{"compound": "Li5AlS4", "space_group": "P21/m", "system": "electrons", "method": "r2SCAN + SOC", "thermoelectric power at 600 K and a carrier density of 1e+18 cm⁻³ [μV/K]": -561, "thermoelectric power at 600 K and a carrier density of 1e+19 cm⁻³ [μV/K]": -366, "thermoelectric power at 600 K and a carrier density of 1e+20 cm⁻³ [μV/K]": -194, "thermoelectric power at 600 K and a carrier density of 1e+21 cm⁻³ [μV/K]": -69}
{"compound": "Sb₂Te₃", "space_group": "P3̄m1, no. 164", "system": "n-type carriers", "method": "HSE06 + SOC", "thermoelectric power at 600 K and a carrier density of 1e+18 cm⁻³ [μV/K]": -124, "thermoelectric power at 600 K and a carrier density of 1e+19 cm⁻³ [μV/K]": -240, "thermoelectric power at 600 K and a carrier density of 1e+20 cm⁻³ [μV/K]": -108}
{"compound": "Al2Si2O7", "space_group": "C2/c", "system": "electrons", "method": "r2SCAN + SOC", "thermoelectric power at 600 K and a carrier density of 1e+18 cm⁻³ [μV/K]": -478, "thermoelectric power at 600 K and a carrier density of 1e+19 cm⁻³ [μV/K]": -282, "thermoelectric power at 600 K and a carrier density of 1e+20 cm⁻³ [μV/K]": -112}
{"compound": "TaN", "space_group": "P-62m", "system": "holes", "method": "HSE06 + SOC", "thermoelectric power at 600 K and a carrier density of 1e+18 cm⁻³ [μV/K]": -1, "thermoelectric power at 600 K and a carrier density of 1e+19 cm⁻³ [μV/K]": -1, "thermoelectric power at 600 K and a carrier density of 1e+20 cm⁻³ [μV/K]": -1, "thermoelectric power at 600 K and a carrier density of 1e+21 cm⁻³ [μV/K]": 0}
{"compound": "GeF2", "space_group": "Pnma", "system": "holes", "method": "HSE06 + SOC", "thermoelectric power at 600 K and a carrier density of 1e+18 cm⁻³ [μV/K]": 775, "thermoelectric power at 600 K and a carrier density of 1e+19 cm⁻³ [μV/K]": 577, "thermoelectric power at 600 K and a carrier density of 1e+20 cm⁻³ [μV/K]": 381, "thermoelectric power at 600 K and a carrier density of 1e+21 cm⁻³ [μV/K]": 201}
{"compound": "Cu₂CdO₄", "space_group": "I4₁/amd, no. 141", "system": "n-type carriers", "method": "HSE06 + SOC", "thermoelectric power at 600 K and a carrier density of 1e+18 cm⁻³ [μV/K]": -715, "thermoelectric power at 600 K and a carrier density of 1e+19 cm⁻³ [μV/K]": -517, "thermoelectric power at 600 K and a carrier density of 1e+20 cm⁻³ [μV/K]": -320, "thermoelectric power at 600 K and a carrier density of 1e+21 cm⁻³ [μV/K]": -139}
{"compound": "Ag5InF8", "space_group": "C2/m", "system": "electrons", "method": "r2SCAN + SOC", "remark": "The undoped crystal's own electrons and holes change the coefficient by 10 μV/K or more up to 10¹⁸ per cm³ at 900 K, and the second set's often at heavier doping and lower temperature too. Those values hang on the gap, and on giving electrons and holes the same relaxation time. r2SCAN usually makes a gap too narrow. HSE06 gives these bands a gap of 2.23 eV", "thermoelectric power at 600 K and a carrier density of 1e+18 cm⁻³ [μV/K]": -491, "thermoelectric power at 600 K and a carrier density of 1e+19 cm⁻³ [μV/K]": -297, "thermoelectric power at 600 K and a carrier density of 1e+20 cm⁻³ [μV/K]": -122}
{"compound": "AgRh(SO₄)₂", "space_group": "C2/m, no. 12", "system": "n-type carriers", "method": "HSE06 + SOC", "thermoelectric power at 600 K and a carrier density of 1e+18 cm⁻³ [μV/K]": -776, "thermoelectric power at 600 K and a carrier density of 1e+19 cm⁻³ [μV/K]": -578, "thermoelectric power at 600 K and a carrier density of 1e+20 cm⁻³ [μV/K]": -379, "thermoelectric power at 600 K and a carrier density of 1e+21 cm⁻³ [μV/K]": -180}
{"compound": "CuAuSe₄", "space_group": "P2₁/m, no. 11", "system": "n-type carriers", "method": "r2SCAN + SOC", "remark": "The undoped crystal's own electrons and holes change the coefficient by 10 μV/K or more up to 10¹⁸ per cm³ at 300 K, up to 10¹⁹ at 600 K and up to 10²⁰ at 900 K, and the second set's often at heavier doping and lower temperature too. Those values hang on the gap, and on giving electrons and holes the same relaxation time. r2SCAN usually makes a gap too narrow. HSE06 gives these bands a gap of 0.52 eV", "thermoelectric power at 600 K and a carrier density of 1e+18 cm⁻³ [μV/K]": -55, "thermoelectric power at 600 K and a carrier density of 1e+19 cm⁻³ [μV/K]": -120, "thermoelectric power at 600 K and a carrier density of 1e+20 cm⁻³ [μV/K]": -127, "thermoelectric power at 600 K and a carrier density of 1e+21 cm⁻³ [μV/K]": -57}
{"compound": "K2NaAlP2", "space_group": "Ibam", "system": "holes", "method": "HSE06 + SOC", "thermoelectric power at 600 K and a carrier density of 1e+18 cm⁻³ [μV/K]": 702, "thermoelectric power at 600 K and a carrier density of 1e+19 cm⁻³ [μV/K]": 504, "thermoelectric power at 600 K and a carrier density of 1e+20 cm⁻³ [μV/K]": 306, "thermoelectric power at 600 K and a carrier density of 1e+21 cm⁻³ [μV/K]": 124}
{"compound": "ABW-type RbAlSiO₄", "system": "n-type carriers", "method": "HSE06 + SOC", "thermoelectric power at 600 K and a carrier density of 1e+18 cm⁻³ [μV/K]": -484, "thermoelectric power at 600 K and a carrier density of 1e+19 cm⁻³ [μV/K]": -288, "thermoelectric power at 600 K and a carrier density of 1e+20 cm⁻³ [μV/K]": -116}
{"compound": "Sr₂CaMoO₆", "space_group": "Pmmn, no. 59", "system": "n-type carriers", "method": "HSE06 + SOC", "thermoelectric power at 600 K and a carrier density of 1e+18 cm⁻³ [μV/K]": -715, "thermoelectric power at 600 K and a carrier density of 1e+19 cm⁻³ [μV/K]": -517, "thermoelectric power at 600 K and a carrier density of 1e+20 cm⁻³ [μV/K]": -322, "thermoelectric power at 600 K and a carrier density of 1e+21 cm⁻³ [μV/K]": -147}
{"compound": "ZnSb₂", "space_group": "P2₁/c, no. 14", "system": "n-type carriers", "method": "HSE06 + SOC", "thermoelectric power at 600 K and a carrier density of 1e+18 cm⁻³ [μV/K]": -554, "thermoelectric power at 600 K and a carrier density of 1e+19 cm⁻³ [μV/K]": -363, "thermoelectric power at 600 K and a carrier density of 1e+20 cm⁻³ [μV/K]": -196, "thermoelectric power at 600 K and a carrier density of 1e+21 cm⁻³ [μV/K]": -54}
{"compound": "BaAgTeF", "space_group": "P4/nmm, no. 129", "system": "n-type carriers", "method": "r2SCAN + SOC", "thermoelectric power at 600 K and a carrier density of 1e+18 cm⁻³ [μV/K]": -453, "thermoelectric power at 600 K and a carrier density of 1e+19 cm⁻³ [μV/K]": -262, "thermoelectric power at 600 K and a carrier density of 1e+20 cm⁻³ [μV/K]": -124, "thermoelectric power at 600 K and a carrier density of 1e+21 cm⁻³ [μV/K]": -78}
{"compound": "SnGe₃Te₄", "space_group": "Pmn2₁, no. 31", "system": "hole carriers", "method": "HSE06 + SOC", "thermoelectric power at 600 K and a carrier density of 1e+18 cm⁻³ [μV/K]": 564, "thermoelectric power at 600 K and a carrier density of 1e+19 cm⁻³ [μV/K]": 376, "thermoelectric power at 600 K and a carrier density of 1e+20 cm⁻³ [μV/K]": 202, "thermoelectric power at 600 K and a carrier density of 1e+21 cm⁻³ [μV/K]": 79}
{"compound": "CuGe2P3", "space_group": "Cc", "system": "holes", "method": "r2SCAN + SOC", "remark": "The undoped crystal's own electrons and holes change the coefficient by 10 μV/K or more up to 10¹⁸ per cm³ at 300 K, up to 10¹⁹ at 600 K and up to 10²⁰ at 900 K, and the second set's often at heavier doping and lower temperature too. Those values, of which some even have their sign reversed, hang on the gap, and on giving electrons and holes the same relaxation time. r2SCAN usually makes a gap too narrow. HSE06 gives these bands a gap of 0.64 eV", "thermoelectric power at 600 K and a carrier density of 1e+18 cm⁻³ [μV/K]": 29, "thermoelectric power at 600 K and a carrier density of 1e+19 cm⁻³ [μV/K]": 234, "thermoelectric power at 600 K and a carrier density of 1e+20 cm⁻³ [μV/K]": 171, "thermoelectric power at 600 K and a carrier density of 1e+21 cm⁻³ [μV/K]": 62}